DFT results

## magnesium vanadium oxide MgV3O9 (C2/c)
DFT (r2SCAN) results
magnetization M: 0.08 μB per atom

## CuFeS2 (I-42d)
DFT (r2SCAN) results
magnetization M: 0.00 μB per atom

## Nd5GeS4 (I4/m)
r2SCAN+rVV10 results
remark: 4f moments left out
magnetization M: 0.00 μB per atom

## platinum palladium silicide Pt2PdSi (Cmcm)
DFT (r2SCAN) results
magnetization M: 0.00 μB per atom

## gadolinium gold oxide Gd4Au2O9 (Pbcn)
DFT (r2SCAN) results
magnetization M: 0.00 μB per atom

## CuMnP2Se6 (C2)
r2SCAN+rVV10 results
magnetization M: 0.40 μB per atom

## Ga5P3Se3 (Pmm2)
r2SCAN+rVV10 results
magnetization M: 0.00 μB per atom

## C14 Laves phase NbFe2
DFT (r2SCAN) results
magnetization M: 1.48 μB per atom